Simulation summary

Compound, Symmetry, Functional, Result
spinel CuZr2S4, -, r²SCAN, G-modulus 33.1 GPa; tensile modulus 88.9 GPa; ν 0.34; crystal density 4.42 g/cm³; bulk modulus (K) 94.6 GPa; AU 0.02
orthorhombic BaIrAl, Pnma, r²SCAN, V/N 25.9 Å^3/atom